First-principles data

r2SCAN meta-GGA run on Sc2Zn3Ga2 intermetallic (C2/m, no. 12) finished: average Bader volume of Sc = 12.4 Å3, average Bader volume of Zn = 17.3 Å3, average Bader volume of Ga = 21.0 Å3
RS-DDH run on Al7P3As3Sb (Imm2, no. 44), neutral As-site vacancy (site 3 of 3), 28-atom cell (remark: doubtful) finished: net magnetic moment of the simulation cell (spin only) = 0.000 μ_B, maximum local spin moment = 0.000 μ_B
HSE06 hybrid DFT run on Cs3Rb3Te2Se4 (P-62m) finished: calculated min. direct gap = 1.70 eV, calculated band gap including spin-orbit coupling = 1.22 eV, calculated direct band gap with SOC = 1.64 eV
r2SCAN meta-GGA run on beta-SrSi2 (I41/amd) finished: electronic density of states near the Fermi level (within about 0.2 eV) = 0.277 states/eV per atom
r2SCAN+rVV10 run on C8H14O8 (P-1, no. 2) finished: E above hull = 160 meV per atom, E_coh per atom = 4.56 eV per atom, density = 1.60 g cm⁻³
r2SCAN meta-GGA run on Rb3CaAs2O6 (P-3m1, no. 164) finished: electronic DOS at the Fermi energy = 0.38 per eV per atom
r2SCAN meta-GGA run on ordered AgIn0.5Al0.5O2 (P-3m1, no. 164) finished: calculated Eg = 1.1 eV
HSE06 hybrid DFT run on La2O2Se (P-3m1, no. 164), native Se interstitial finished: (0/-2) thermodynamic transition level above the valence band edge = 1.52 eV, (0/-2) thermodynamic transition level below the conduction band edge = 1.86 eV
r2SCAN meta-GGA run on Au3TaS4 (P-43m) finished: average electron effective mass = 0.24 m_0
r2SCAN with spin–orbit coupling run on cesium nickel selenide (Cs2Ni3Se4) (Fmmm, no. 69) (remark: The undoped crystal's own electrons and holes change the coefficient by 10 μV/K or more up to 10¹⁸ per cm³ at 600 K and up to 10¹⁹ at 900 K, and the second set's often at heavier doping and lower temperature too. Those values, of which some even have their sign reversed, hang on the gap, and on giving electrons and holes the same relaxation time. r2SCAN usually makes a gap too narrow. HSE06 gives these bands a gap of 1.93 eV) finished: number density of carriers of each sign without doping at 600 K = 1.6e+17 cm⁻³, number density of carriers of each sign without doping at 900 K = 4.8e+18 cm⁻³
r2SCAN meta-GGA run on Sc5MgIr4 intermetallic (P4/mmm, no. 123) finished: formation enthalpy = -0.9 eV per atom
r2SCAN+U+rVV10 run on Cs4FeSbCl12 (P4/mmm, no. 123) finished: modulus of the Fe atomic spin moment with SO coupling = 4.08 μ_B
r2SCAN meta-GGA run on Ca2LaSc intermetallic (P4mm, no. 99) finished: μ_0M_s = 0.012 T, spin polarization P at the Fermi energy = -13 %
DFT (PBEsol) run on HfCu intermetallic (P4/nmm, no. 129), (110) face finished: specific surface energy = 1.9 J/m^2
r2SCAN, of the electrons alone, at long wavelengths run on AgCu2PS4 (Pmn2_1, no. 31) finished: Δn = 0.073, index of refraction (n) = 2.794
WC run on Cu3Au-type CrPt3 (remark: doubtful: it includes the strain energy of another functional's geometry) finished: formation enthalpy = -0.3 eV per atom
r2SCAN meta-GGA run on yttrium magnesium aluminum sulfide (YMgAlS4) (Imma, no. 74) finished: root-mean-square displacement of Y along one axis at 298 K = 0.092 Å, root-mean-square displacement of Mg along one axis at 298 K = 0.109 Å, root-mean-square displacement of Al along one axis at 298 K = 0.086 Å, root-mean-square displacement of S along one axis at 298 K = 0.091 Å
r2SCAN+rVV10 run on cesium mercury bromide (Cs4Hg3Br10) (I4/mmm, no. 139) finished: free-carrier plasma frequency = 0.66 eV, root mean square (RMS) electron velocity on the Fermi surface = 2.73 ×10⁵ m/s, product of resistivity and mean free path = 392 ×10⁻¹⁶ Ω m², min. plasma freq. = 0.11 eV, maximum Drude plasma frequency = 0.80 eV, resistivity–mean free path product along the best axis = 263 ×10⁻¹⁶ Ω m²
r2SCAN+rVV10 run on a-Sn–In–Ga–O (23.6 at.% Sn, 7.8 at.% In, 3.9 at.% Ga and 64.7 at.% O) (remark: a learned potential made the glass) finished: density = 6.609 g cm⁻³, E = 118.026 GPa, average cation coordination number = 5.794, average bond length = 2.078 Å, ΔE_form = -1.778 eV per atom
r2SCAN meta-GGA run on Y2AuAl (Amm2) finished: compression modulus = 76 GPa
HSE06 hybrid DFT run on K2BaMnV2O8 (P-3m1, no. 164), K 2p3/2 XPS peak finished: BE relative to the VBM = 289.94 eV
r2SCAN meta-GGA run on CsAgS (P63/mmc) finished: lowest zone-center optical phonon frequency (negative if imaginary) = 46.89 cm⁻¹
DFT (PBEsol) run on NiSiO3 (R-3), -0.75% uniaxial strain along [0001] finished: lowest zone-center optical phonon frequency (negative if imaginary) = 204.4 cm⁻¹
HSE06 hybrid DFT run on ordered Cu2ZrSe1.5S1.5 (Cm, no. 8), -3% biaxial strain in the (001) plane finished: calculated smallest valence-to-conduction band gap at the same k-point = 1.177 eV